LiB<sub>2</sub>O<sub>2</sub>N (I-4m2, no. 119); AFQMC on cohesion (against r²SCAN); AFQMC correction to E<sub>coh</sub>: -0.03 eV/atom